crystal	space group	system	method	remark	result
BaCu2O2	I4/mmm	-	r²SCAN	-	calculated density 7.241 g/cm^3; nearest-neighbor distance averaged over all atoms 2.334 Å; a-axis length 3.457 Å; lattice parameter c 11.37 Å; O-site bond length averaged over the 4 nearest neighbours 2.203 Å
γ-TiAl	P4/mmm	1 + 1 superlattice	GGA-PBEsol	-	V/N 16 Å^3/atom
antifluorite sodium selenide	Fm-3m	-1.5% axial strain in the [001] direction	GGA-PBEsol	without LO-TO splitting	highest-frequency Γ mode without LO–TO splitting 183 cm-1
GeSO4	Pnma	-	r2SCANh	-	calculated energy gap 6.0 eV